Within r²SCAN, Na1 Nb1 S2 (#194) is found to have a unit cell volume (8 atoms) of 142.4 Å³ and a volume per atom of 17.80 Å³.
SbAgO3 (Fd-3m) was studied in MACE-MPA-0 (machine-learned potential), where its unit cell volume (Z = 16) equals 1136 Å³.